Calculated properties

Ni₂V₃ (Fmmm); PET-OMat-S (machine-learned potential); conventional cell volume 243.7 Å³; number of formula units Z 4; volume per atom 12.18 Å³
VCo3B6 (Amm2); r²SCAN; conventional cell volume (Z = 2) 151.8 Å³; volume per atom 7.590 Å³
AsInPt₂ (Pmn2₁); PBEsol; conventional cell volume (8 atoms) 141.9 Å³; volume per atom 17.74 Å³
Al₅Fe₆ (C2/m); r²SCAN; conventional cell volume 573.3 Å³; number of formula units Z 4
S₇SeW₄ (Pm); GFN1-xTB (tight binding); conventional cell volume 207.2 Å³; number of formula units Z 1
Nb2PdSn2 (Imma); r²SCAN; conventional cell volume 1183 Å³; number of atoms in the cell 60
CoFe₄MnRh₂ (P4/nmm); r²SCAN; conventional cell volume 202.7 Å³; number of formula units Z 2
GeSi₆Sn (Cm); LDA; conventional cell volume 340.3 Å³; number of formula units Z 2
calcium dioxide (CaO₂) (Cmcm); HSE06; conventional cell volume 170.8 Å³; number of formula units Z 4
Al₃Nb₄ (P6/mmm); PET-MAD-S 1.6 (machine-learned potential); conventional cell volume 117.1 Å³; number of formula units Z 1; volume per atom 16.72 Å³
NaCl-type sodium hydride; r2SCANh; conventional cell volume (Z = 4) 110.2 Å³; volume per atom 13.78 Å³
ZnW2S7 (C2); r2SCAN+D4; conventional cell volume (20 atoms) 502.2 Å³